* CaYV₂O₆ (space group Pc): r2SCAN+U average Bader charge of Ca 1.59 e, average Bader charge of Y 2.24 e, average Bader charge of V 2.07 e, average Bader charge of O -1.33 e
* Sr3Cu2In7 (space group R-3m): r2SCAN average Bader charge of Sr 1.31 e, average Bader charge of Cu -0.41 e, average Bader charge of In -0.44 e
* NaLi₂Rh₃O₆ (space group C2/m): r2SCAN average Bader charge of Na 0.87 e, average Bader charge of Li 0.92 e, average Bader charge of Rh 1.29 e, average Bader charge of O -1.09 e
* Tl₂CdBr₈ (space group C2/m): r2SCAN+rVV10 average Bader charge of Tl 1.08 e, average Bader charge of Cd 1.08 e, average Bader charge of Br -0.40 e
* WCo₂Ni (space group I4/mmm): r2SCAN average Bader charge of W 0.69 e, average Bader charge of Co -0.20 e, average Bader charge of Ni -0.29 e
* Sr3Mg7Pt4 (space group C2/m): r2SCAN average Bader charge of Sr 1.31 e, average Bader charge of Mg 1.28 e, average Bader charge of Pt -3.23 e
* AgCrO4 (space group C2/m): r2SCAN+rVV10 average Bader charge of Ag 1.16 e, average Bader charge of Cr 2.16 e, average Bader charge of O -0.83 e
* LiBiBr₄ (space group C2/m): r2SCAN+rVV10 average Bader charge of Li 0.91 e, average Bader charge of Bi 1.50 e, average Bader charge of Br -0.60 e
* PtCuZn (space group Imm2): r2SCAN average Bader charge of Pt -0.75 e, average Bader charge of Cu 0.22 e, average Bader charge of Zn 0.53 e
* Hf₂Ni₃Cu₂ (space group C2/m): r2SCAN average Bader charge of Hf 1.61 e, average Bader charge of Ni -0.73 e, average Bader charge of Cu -0.52 e
* LaY₂Ni (space group P4/mmm): r2SCAN average Bader charge of La -0.24 e, average Bader charge of Y 1.12 e, average Bader charge of Ni -2.01 e
* V₆CN₃ (space group R3): r2SCAN average Bader charge of V 1.18 e, average Bader charge of C -1.86 e, average Bader charge of N -1.74 e